Simulation summary

monoclinic Y3Ni6N (No. 12) by DFT (r2SCAN) → volume of the unit cell (Z = 16) 2395 Å³, volume per atom 14.97 Å³
monoclinic Rb4Ge(P2S6)2 (No. 15) by rev-vdW-DF2 → unit cell volume (Z = 4) 2260 Å³
orthorhombic Hf2TaMoNb2 (No. 74) by DFT (r2SCAN) → volume of the unit cell 453.1 Å³, number of atoms in the cell 24
tetragonal Fe6CoSi7 (No. 123) by DFT (PBEsol) → unit cell volume (Z = 1) 143.1 Å³
monoclinic Sn2GeN4 (No. 11) by DFT (PBEsol) → volume of the conventional unit cell 212.3 Å³, number of atoms in the cell 14
monoclinic WO2 (No. 14) by r²SCAN+U → unit cell volume 137.0 Å³, number of atoms in the cell 12
AgAlS2 (Ama2) by MS-PBEl → unit cell volume (Z = 8) 694.6 Å³
CsCl-type RuSi (Pm-3m) by LAK → cell volume (Z = 1) 25.24 Å³
hexagonal VPtGa (No. 194) by r²SCAN+rVV10 (remark: not the ground state; doubtful) → unit cell volume (6 atoms) 85.15 Å³
monoclinic La2InSe4Cl (No. 12) by r²SCAN+rVV10 → cell volume (Z = 2) 413.6 Å³
La2PtSe (P63/mmc) by r²SCAN+rVV10 → volume of the unit cell (8 atoms) 227.4 Å³
WAl5 (R-3c) by DFT (LDA) → unit cell volume (hexagonal axes, Z = 6) 534.6 Å³
CuSe (P63mc) by DFT (r2SCAN) → unit cell volume 160.8 Å³, number of atoms in the cell 8
monoclinic Zn2GeSiSb2As2 (No. 5) by hybrid DFT (HSE06) → cell volume 401.6 Å³, number of formula units Z 2
orthorhombic CsNaLiGaAs2 (No. 57) by HSE06+D3 → unit-cell volume 553.2 Å³, number of formula units Z 4
La2Si3O9 (P63/m) by PBE+D3(BJ) → volume of the unit cell 406.5 Å³, number of atoms in the cell 28
trigonal In2AuSb3 (No. 164) by DFT (r2SCAN) → unit-cell volume (6 atoms) 160.0 Å³, volume per atom 26.67 Å³
orthorhombic InGaB2Sb4 (No. 38) by DFT (PBEsol) → volume of the conventional unit cell (16 atoms) 385.7 Å³, volume per atom 24.11 Å³
Sr2FeO3 (Immm) by MACE-MPA-0 (machine-learned potential) → volume of the unit cell (12 atoms) 187.0 Å³
monoclinic BeZn2CdTe4 (No. 6) by DFT (PBEsol) → unit cell volume 221.9 Å³, number of atoms in the cell 8
monoclinic HgIn2Te2Se2 (No. 3) by mBEEF → cell volume (7 atoms) 235.5 Å³, volume per atom 33.65 Å³
rhombohedral Bi (R-3m) by DFT (LDA) → unit cell volume (hexagonal axes, 6 atoms) 200.9 Å³
tetragonal NiIn6 (No. 123) by DFT (r2SCAN) → unit-cell volume (7 atoms) 163.7 Å³, volume per atom 23.38 Å³
rhombohedral Fr2NiMnF6 (No. 160) by r²SCAN+U → unit cell volume (hexagonal axes, 60 atoms) 1036 Å³
rhombohedral Cd2SeTe (No. 166) by PET-MAD-S 1.6 (machine-learned potential) → cell volume (hexagonal axes) 306.4 Å³, number of atoms in the cell 12, volume per atom 25.53 Å³
trigonal Ag5F (No. 164) by DFT (r2SCAN) → unit-cell volume 96.00 Å³, number of atoms in the cell 6
O1-NiO2 (No. 164) by PBE+D3(BJ) → unit-cell volume (3 atoms) 30.18 Å³
orthorhombic Al5AsSb4 (No. 44) by DFT (PBEsol) → unit-cell volume 556.0 Å³, number of formula units Z 2, volume per atom 27.80 Å³
cubic TaIr2 (No. 227) by OFR2 → cell volume V 378.2 Å³, number of formula units Z 8
hexagonal BaMg3Se4 (No. 194) by DFT (PBEsol) → cell volume V (16 atoms) 372.7 Å³
monoclinic YCd4O(BO3)3 (No. 8) by hybrid DFT (HSE06) → unit cell volume 429.8 Å³, number of atoms in the cell 36, volume per atom 11.94 Å³
monoclinic BaSe2 (No. 15) by PBE+D3 → volume of the conventional unit cell (Z = 4) 396.8 Å³, volume per atom 33.07 Å³